Simulation summary

| formula | symmetry | case | functional | result |
|---|---|---|---|---|
| Ti2ZrS4Se2 | P3m1 | +1% (0001) biaxial strain | r2SCAN+D3(BJ) | strain energy per atom 1.953 meV/atom; mean in-plane stress (negative in compression) 1.528 GPa |
| NdMnSbO | P4/nmm | - | r2SCAN | bulk modulus B 68 GPa |